{"compound": "PbFCl-type strontium chloride fluoride", "method": "DFT (r2SCAN)", "3p orbital population per Cl atom (occupied states)": 5.8, "occupied Cl 3p band centre relative to the VBM [eV]": -0.76, "2p orbital population per F atom (occupied states)": 5.8, "occupied F 2p band centre relative to the VBM [eV]": -2.43}
{"compound": "Sr2AgAuPd2Si4", "space_group": "C222", "method": "SevenNet-l3i5 (machine-learned potential)", "wavenumber of the lowest-lying optical phonon at the Brillouin zone centre (negative if imaginary) [cm^-1]": 48.38}
{"compound": "monoclinic SiP2O7", "space_group": "P21/c", "system": "holes", "method": "HSE06 + SOC", "remark": "The holes are so heavy that they may hop rather than move in bands, which the calculation assumes", "thermoelectric power (TEP) at room temperature with doping of 1e+18 per cubic centimetre [μV/K]": 742, "thermoelectric power (TEP) at room temperature with doping of 1e+19 per cubic centimetre [μV/K]": 544, "thermoelectric power (TEP) at room temperature with doping of 1e+20 per cubic centimetre [μV/K]": 345, "thermoelectric power (TEP) at room temperature with doping of 1e+21 per cubic centimetre [μV/K]": 140}
{"compound": "CuRhGeS4", "space_group": "Imma", "method": "r2SCAN shifted to the HSE06 gap", "refractive index na at 589 nm": 4.12, "b-axis refractive index at 589 nm": 4.21, "refractive index at 589 nm for light polarized along c": 3.93}
{"compound": "C14H24LiP", "space_group": "P-1", "method": "r2SCAN+rVV10", "m* of holes at 27° from the normal to (100) [mₑ]": 8.5, "hole effective mass mh* at 20° from [001] [mₑ]": 24}
{"compound": "BiRhF6", "space_group": "R-3", "method": "DFT (r2SCAN)", "ratio of bulk modulus to shear modulus": 1.52, "longitudinal sound velocity [km s⁻¹]": 2.85, "S-wave velocity VS [km s⁻¹]": 1.69, "average speed of sound [km s⁻¹]": 1.87, "Debye temperature [K]": 227, "κ_min [W m⁻¹ K⁻¹]": 0.58}
{"compound": "Sc2SbTe", "space_group": "P4/mmm", "method": "rSCAN", "V/N [Å^3/atom]": 25.5}
{"compound": "potassium metaniobate", "space_group": "Pm-3m", "system": "[001] axis strained uniaxially by +1%", "method": "rSCAN", "median ħω of optical transitions [eV]": 5.519}
{"compound": "monoclinic K3NaCr2O8", "method": "DFT (r2SCAN)", "mean atoms-in-molecules (AIM) charge on K [e]": 0.88, "mean atoms-in-molecules (AIM) charge on Na [e]": 0.89, "mean atoms-in-molecules (AIM) charge on Cr [e]": 2.17, "mean atoms-in-molecules (AIM) charge on O [e]": -0.98}
{"compound": "Rb2F3", "space_group": "Cmc2_1", "method": "DFT (r2SCAN)", "splitting between the top valence band and the next same-spin band [eV]": 0.00, "energy offset to the valence-band maximum of the other spin channel [eV]": 0.23}
{"compound": "VCrAl", "space_group": "I4mm", "method": "DFT (r2SCAN)", "site-projected magnetic moment of V [μB]": 1.78, "site-projected magnetic moment of Cr [μB]": -2.07, "site-projected magnetic moment of Al [μB]": 0.05}
{"compound": "SrCuNb2O6F", "space_group": "I-4m2", "method": "r2SCAN + SOC", "remark": "The undoped crystal's own electrons and holes change the coefficient by 10 μV/K or more up to 10²⁰ per cm³ at 300 K, up to 10²¹ at 600 K and up to 10²¹ at 900 K, and the second set's often at heavier doping and lower temperature too. Those values, of which some even have their sign reversed, hang on the gap, and on giving electrons and holes the same relaxation time. r2SCAN usually makes a gap too narrow. HSE06 gives these bands a gap of 1.28 eV; The holes are so heavy that they may hop rather than move in bands, which the calculation assumes", "Seebeck coefficient Sa of the undoped material at room temperature [μV/K]": -307, "Seebeck coefficient Sa of the undoped material at 600 K [μV/K]": -201, "Seebeck coefficient Sa of the undoped material at 900 K [μV/K]": -166, "intrinsic c-axis thermopower at room temperature [μV/K]": 194, "intrinsic c-axis thermopower at 600 K [μV/K]": 165, "intrinsic c-axis thermopower at 900 K [μV/K]": 163}
{"compound": "C6H18Cl4N2Pt", "space_group": "P2_1/c", "method": "r2SCAN+rVV10", "bulk modulus B0 [GPa]": 13}
{"compound": "W2Ir3Co3", "space_group": "P-6m2", "system": "-0.75% biaxial strain in the (11-20) plane", "method": "PET-OMat-S (machine-learned potential)", "V/N [Å^3/atom]": 13.3}
{"compound": "Y3Tl5", "space_group": "Cmcm", "method": "DFT (r2SCAN)", "real permittivity ε′ at 633 nm": -5.5, "imaginary part of the dielectric function at 633 nm": 22}
{"compound": "La4Ni3Rh", "space_group": "Pmm2", "method": "DFT (r2SCAN)", "bulk modulus B0 [GPa]": 61}
{"compound": "YScO2S", "space_group": "P4mm", "method": "DFT (r2SCAN)", "3p orbital population per S atom (occupied states)": 4.9, "occupied S 3p band centre relative to the VBM [eV]": -1.18}
{"compound": "Pm7RhBr12", "space_group": "R-3", "method": "hybrid DFT (HSE06)", "remark": "4f moments left out", "magnitude of the largest Pm magnetic moment within atomic spheres [μB]": 0.18}
{"compound": "Ti2Ir3Al", "space_group": "Cmmm", "method": "DFT (r2SCAN)", "imaginary part of the interband dielectric function at 3 eV": 23, "imaginary part of the interband dielectric function at 5 eV": 14}
{"compound": "ScAs/GaAs(100) contact", "method": "DFT (r2SCAN)", "interface energy E_int [J m-2]": 0.91}
{"compound": "C3H6N10O", "space_group": "P2_1/c", "method": "r2SCAN + SOC", "spin splitting ΔEVB [meV]": 0.00, "coefficient α of the SOC-induced valence-band spin splitting [eV Å]": 0.00, "spin splitting of the conduction band [meV]": 0.00, "CB spin-splitting coefficient α [eV Å]": 0.00}
{"compound": "Os(0001) deposited on polar orthorhombic hafnia-type ZrO2(100)", "method": "r2SCAN+rVV10 with HSE06 band edges", "electron barrier height [eV]": 1.98}
{"compound": "C9H5N", "space_group": "P-1", "system": "(001) plane strained biaxially by +1.5%, remaining dimensions unchanged", "method": "r2SCAN+D3(BJ)", "average nearest-neighbor distance [Å]": 1.148, "shortest center-to-vertex distance in the H coordination polyhedron [Å]": 1.081, "longest H–neighbour distance in the first coordination sphere [Å]": 1.085}
{"compound": "Sr2PrSbO6", "space_group": "P2_1/c", "method": "DFT (r2SCAN)", "max. phonon frequency [cm^-1]": 712, "average phonon frequency ⟨ω⟩ [cm^-1]": 299, "TD derived from the average phonon frequency [K]": 573, "width of the largest phonon bandgap [cm^-1]": 54, "ZPE [meV per atom]": 55.6, "specific isochoric heat capacity cv at T = 298 K [J/(g K)]": 0.382}
{"compound": "P212121 KAs(010) on Fd-3m Si(111), fit 3", "method": "r2SCAN+rVV10", "minimum interfacial distance [Å]": 2.39}
{"compound": "Rb2CePaTe4", "space_group": "P2/m", "method": "r2SCAN+rVV10", "5f orbital population per Pa atom (occupied states)": 1.9, "DOS-weighted average of E − EF over occupied Pa 5f states [eV]": -0.69, "5s orbital population per Te atom (occupied states)": 1.7, "DOS-weighted average of E − EF over occupied Te 5s states [eV]": -11.50, "5p orbital population per Te atom (occupied states)": 4.7, "DOS-weighted average of E − EF over occupied Te 5p states [eV]": -3.17}
{"compound": "Zn2Sn2Sb3P", "space_group": "C2", "method": "r2SCAN + SOC", "remark": "The undoped crystal's own electrons and holes change the coefficient by 10 μV/K or more up to 10¹⁹ per cm³ at 600 K and up to 10¹⁹ at 900 K, and the second set's often at heavier doping and lower temperature too. Those values, of which some even have their sign reversed, hang on the gap, and on giving electrons and holes the same relaxation time. r2SCAN usually makes a gap too narrow. HSE06 gives these bands a gap of 0.55 eV", "thermopower S (undoped, best-conducting direction, 300 K) [μV/K]": 11, "thermopower S (undoped, best-conducting direction, 600 K) [μV/K]": -34, "thermopower S (undoped, best-conducting direction, 900 K) [μV/K]": -41, "S (undoped, second-best conducting axis, 300 K) [μV/K]": -194, "S (undoped, second-best conducting axis, 600 K) [μV/K]": -127, "S (undoped, second-best conducting axis, 900 K) [μV/K]": -100}
{"compound": "Sc11Pd4Zn9", "space_group": "Cmmm", "method": "DFT (r2SCAN)", "partial DOS of Sc 3d states at EF per eV and Sc atom": 0.95, "partial DOS of Pd 4d states at EF per eV and Pd atom": 0.11, "partial DOS of Zn 3d states at EF per eV and Zn atom": 0.015}
{"compound": "RbLa2Br6", "space_group": "C2/m", "method": "r2SCAN+rVV10", "conduction-band density-of-states effective mass [mₑ]": 2.0, "300 K effective density of conduction-band states NC [per cm³]": 7.1e+19, "splitting between the lowest CB and the next like-spin CB [eV]": 0.75, "hole eff. mass [mₑ]": 1.5, "mdh* [mₑ]": 3.6, "VB effective density of states at room temperature [per cm³]": 1.7e+20}
{"compound": "LiTaO2", "space_group": "P6_3/mmc", "method": "r2SCAN+D3(BJ)", "calculated E_gap [eV]": 2.14}
{"compound": "YIn3Se4", "space_group": "R-3m", "method": "r2SCAN+rVV10", "formation energy [eV atom⁻¹]": -1.02}
{"compound": "Sr2Ag3Sn5", "space_group": "Ibam", "method": "DFT (r2SCAN)", "electric field gradient Vzz at Sr [×10²¹ V/m²]": 1.94, "EFG asymmetry (Sr)": 0.60, "absolute value of eQV_zz/h at the strontium nucleus [MHz]": 14.3, "highest-frequency Sr NQR line [MHz]": 2.31}